ordered CdTe₀.₅Se₀.₅ [P4̄m2, no. 115], P_Se defect by the study of a defect (r2SCAN+rVV10, along one configuration coordinate) => width of the defect's emission band at half its height, at 300 K 0.14 eV
Zn₂Mo₃O₈ [P6₃mc, no. 186], Cr_Mo defect by the study of a defect (r2SCAN, along one configuration coordinate) => width of the defect's emission band at half its height, at 300 K 0.52 eV, defect's Huang-Rhys factor 9.3